{"compound": "Heusler Co₂ZrSn", "method": "PBEsol", "intrinsic resistivity at 300 K [μΩ cm]": 30.0}